Calculated properties

Cd2PtSn (space group Cmc21)
functional: MACE-MPA-0 (machine-learned potential)
unit cell volume: 343.2 Å³
number of formula units Z: 4
volume per atom: 21.45 Å³

hexagonal TaNbTe2 (space group P-62m, hexagonal)
functional: vdW-DF-cx
unit cell volume: 254.3 Å³
number of formula units Z: 3

YCuPdIn (space group F-43m)
functional: BEEF-vdW
unit cell volume: 313.4 Å³
number of atoms in the cell: 16

tetragonal Mg2AlSbN4 (space group I-4, tetragonal)
functional: DFT-r2SCAN
unit cell volume (Z = 2): 201.6 Å³